lutetium sesquitelluride (Lu$_{2}$Te$_{3}$) (R$\bar{3}$m) by r2SCAN meta-GGA → incompressibility 19 GPa
U3Ir3Sb4 (I-43d), neutral Ir vacancy, Ir-rich by r2SCAN meta-GGA (remark: Another defect let the crystal relax to a form that is 4 meV per atom lower, so the crystal may be unstable, though in a metal so small a gain may come from the sampling of k-points) → formation energy before geometry optimization 1.05 eV